Simulation summary

1. HfZr2Ni4Bi2Sb2 (I-42m, no. 121), T = 600 K: r²SCAN cubic anharmonic force as a percentage of the harmonic force at classical thermal displacements 19, four-phonon scattering as a percentage of all scattering of heat-carrying phonons 5, Wigner coherence term as a percentage of total κL 6